DFT results

r²SCAN predicts that ScMg$_{2}$In$_{5}$ in I4/mmm has an unscreened intraband plasma energy of 6.72 eV, a smallest principal Drude plasma energy ħω_p of 6.39 eV, an energy of the lowest-lying plasmon of 11.67 eV, a plasmonic figure of merit −ε′/ε″ at 633 nm of 1.0, an opaque-surface solar absorptance α$_{sol}$ of 21 % and a luminous transmittance T$_{lum}$ for a 10 nm thin film of 17 %. r²SCAN gives Ca$_{5}$YPd$_{6}$ in Cmmm an unscreened intraband plasma energy of 4.35 eV, a smallest principal Drude plasma energy ħω_p of 4.17 eV, an energy of the lowest-lying plasmon of 9.85 eV, a plasmonic figure of merit −ε′/ε″ at 633 nm of 1.3, an opaque-surface solar absorptance α$_{sol}$ of 32 % and a luminous transmittance T$_{lum}$ for a 10 nm thin film of 48 %. r²SCAN predicts that NbIr$_{3}$ in P6$_{3}$/mmc has an unscreened intraband plasma energy of 5.27 eV, a smallest principal Drude plasma energy ħω_p of 4.81 eV, an opaque-surface solar absorptance α$_{sol}$ of 42 %, a luminous transmittance T$_{lum}$ for a 10 nm thin film of 12 %, a width of the hyperbolic region of 0.00 eV and an absorptive part ε$_{2}$ of the interband dielectric function averaged from 800 to 2500 nm of 25. r²SCAN gives Ca$_{2}$Rh$_{5}$B$_{2}$Bi in P4/mbm an unscreened intraband plasma energy of 2.97 eV, a smallest principal Drude plasma energy ħω_p of 2.66 eV, an energy of the lowest-lying plasmon of 12.33 eV, an opaque-surface solar absorptance α$_{sol}$ of 46 %, a luminous transmittance T$_{lum}$ for a 10 nm thin film of 27 % and a width of the hyperbolic region of 0.00 eV. r²SCAN predicts that CeTl$_{2}$Sn in P4/mmm has an unscreened intraband plasma energy of 4.94 eV, a smallest principal Drude plasma energy ħω_p of 4.69 eV, an energy of the lowest-lying plasmon of 11.45 eV, a plasmonic figure of merit −ε′/ε″ at 633 nm of 0.70, an opaque-surface solar absorptance α$_{sol}$ of 29 % and a luminous transmittance T$_{lum}$ for a 10 nm thin film of 22 %. r²SCAN gives LaPd$_{7}$P$_{2}$ in I4/mmm an unscreened intraband plasma energy of 3.84 eV, a smallest principal Drude plasma energy ħω_p of 3.02 eV, an energy of the lowest-lying plasmon of 19.89 eV, an opaque-surface solar absorptance α$_{sol}$ of 49 %, a luminous transmittance T$_{lum}$ for a 10 nm thin film of 26 % and a width of the hyperbolic region of 0.00 eV. r²SCAN predicts that ZnAl3 in R-3m has an unscreened intraband plasma energy of 10.74 eV, a smallest principal Drude plasma energy ħω_p of 10.60 eV, an energy of the lowest-lying plasmon of 15.53 eV, a plasmonic figure of merit −ε′/ε″ at 633 nm of 1.4, an opaque-surface solar absorptance α$_{sol}$ of 11 % and a luminous transmittance T$_{lum}$ for a 10 nm thin film of 8 %. r2SCAN+rVV10 predicts that KZr$_{2}$Se$_{6}$ in Immm has an unscreened intraband plasma energy of 4.42 eV, a smallest principal Drude plasma energy ħω_p of 0.11 eV, an energy of the lowest-lying plasmon of 16.22 eV, an interband absorption edge of 1.46 eV and an opaque-surface solar absorptance α$_{sol}$ of 59 %.